crystal & space group & functional & upper limit of the r2SCAN phonon spectrum [1/cm] & lowest phonon frequency at cell-doubling wave vectors from r2SCAN (negative values denote imaginary modes) [1/cm] & upper edge divided by lower edge of the lowest-frequency gap in the r2SCAN phonon spectrum (set to 1 without a gap) & RMS displacement of Ni along one axis at 0 K (r2SCAN) [Å] & average vibrational frequency of Ni (r2SCAN) [1/cm] & mean force constant of Ni (r2SCAN) [N/m] \\
\hline
TaNiGa & Cmcm, orthorhombic & r2SCAN, harmonic & 357 & 62 & 1 & 0.0404 & 201 & 155 \\